Simulation summary

compound	symmetry	functional	remark	formation enthalpy [eV per atom]
Al2PAs	R3m	DFT-LDA	-	-0.53
Pr3SiBr5	C2/m, No. 12	r²SCAN+rVV10	-	-1.69
intermetallic Hf5In	P-62m, No. 189	r2SCAN meta-GGA	-	-0.09
C20H8Br2O2	P2_1/c, No. 14	r²SCAN+rVV10	-	-0.02
In4GeS3	I4/mmm, No. 139	DFT (PBEsol)	-	-0.36
SrMgNi2In4	Amm2	r2SCAN meta-GGA	-	-0.28
GaAlAsBi	Pmn2_1, No. 31	r²SCAN+rVV10	-	-0.16
Y3CTe	Cmcm, No. 63	r2SCAN meta-GGA	-	-0.91
intermetallic Y2Ir3CuAl4	P-4m2, No. 115	r2SCAN meta-GGA	-	-0.83
CaLaCdCu	F-43m	DFT (PBEsol)	-	-0.17
strontium gold arsenide (SrAuAs)	P6_3/mmc, No. 194	HSE06 hybrid DFT	doubtful: it includes the strain energy of another functional's geometry	-1.01
indium gallium aluminum oxide (InGa2AlO6)	P1, No. 1	DFT-LDA	doubtful: it includes the strain energy of another functional's geometry	-2.42
tantalum niobium carbide (Ta2NbC3)	Immm, No. 71	DFT (PBEsol)	-	-0.67
Ag3Mg4In2AlS10	C2, No. 5	r2SCAN meta-GGA	-	-1.06
ZnSc2GeO6	P-3m1, No. 164	DFT-LDA	doubtful: it includes the strain energy of another functional's geometry	-2.60
intermetallic TaCoIr	C2/m, No. 12	r2SCAN meta-GGA	-	-0.45
Sc(SeO3)(OH)	P-1, No. 2	r2SCAN meta-GGA	-	-1.98
lanthanum palladium selenide (La4PdSe3)	P2/c, No. 13	r²SCAN+rVV10	-	-1.87
Ag3TeSe4	C2/m, No. 12	mBEEF	doubtful: it includes the strain energy of another functional's geometry	0.02
intermetallic CaRuGa2	P4/mmm, No. 123	SCAN	-	-0.40
MgHgSe2	P-6m2	PET-MAD-S 1.6 (machine-learned potential)	-	-0.75
GeB2O3F2	P31m, No. 157	r²SCAN+rVV10	-	-2.47
TiSiO4	Pmmm, No. 47	DFT (PBEsol)	-	-2.89
Cu2Ge4Sb5As	Cm, No. 8	r2SCAN meta-GGA	-	0.05